First-principles data

Ca₃Mg₇Au₄ (space group C2/m, #12) was studied in r2SCAN, where its reflectance (450 nm) equals 71 %, its reflectance (550 nm) equals 77 %, its reflectance (633 nm) equals 78 % and its reflectance (650 nm) equals 78 %.

Ti₄PdCu (space group P4/mmm, #123) was studied in r2SCAN, where its reflectance (450 nm) equals 57 %, its reflectance (550 nm) equals 63 %, its reflectance (633 nm) equals 63 % and its reflectance (650 nm) equals 63 %.

Within r2SCAN, Ti3Al5 (space group I4/mmm) is found to have a reflectance (450 nm) of 52 %, a reflectance (550 nm) of 55 %, a reflectance (633 nm) of 57 % and a reflectance (650 nm) of 58 %.

Within r2SCAN, V₃CrMn₄ (space group P4/mmm, #123) is found to have a reflectance (450 nm) of 45 %, a reflectance (550 nm) of 45 %, a reflectance (633 nm) of 51 % and a reflectance (650 nm) of 53 %.